Simulation summary

Crystal; Case; Method; Remark; Result
amorphous La2O3; Sn on La's site, mean over sites; DFT-HSE06; "this method missed its lab check; a learned potential made the glass; only 1 of 6 sites gave a value"; "vertical level above valence band (charge +1 to 0) 4.45 eV; vertical level below conduction band (charge +1 to 0) 0.36 eV"
a-Si2N2O; Ge incorporated on the Si site, mean of the individual site values; DFT-HSE06; "this method missed its lab check in oxides; a learned potential made the glass"; "vertical level above valence band (charge -1 to 0) 2.02 eV; vertical level below conduction band (charge -1 to 0) 2.68 eV"